| formula | space group | system | theory | calculated energy gap [eV] |
|---|---|---|---|---|
| Mg2Si2AsP3 | C2 | - | HSE06 | 1.93 |
| orthorhombic ordered AlP0.75As0.25 | Amm2, orthorhombic | (010) in-plane biaxial strain of -3% | PBEsol | 0.78 |
| orthorhombic Bi2O2(BO3) | Cmc21, orthorhombic | - | HSE06 | 0.00 |
| monoclinic CaSn2O5 | C2/c, monoclinic | - | HSE06 | 3.31 |